DFT results

Calculations on recoil-free γ-ray resonance absorption by neptunium-237 in U-Np-Ir compound UNpIr₆ (space group P4/mmm) with r²SCAN yield a Np isomer shift δ (vs. NpAl₂) of -27 mm/s.